First-principles data

gallium mononitride (GaN) by HSE06 with spin-orbit coupling where it matters, at 300 K -> density-of-states mass of the holes in HSE06 2.07 mₑ
CaZn<sub>2</sub>As<sub>2</sub> in P-3m1, no. 164 by HSE06 with spin-orbit coupling where it matters, at 300 K -> density-of-states mass of the holes in HSE06 0.33 mₑ